ReSi2O6 (P-31m) / LDA+U (remark: with a gain too small to trust) / turn angle per unit length of the magnetic spiral by the generalized Bloch theorem (GBT): 639 ° per nm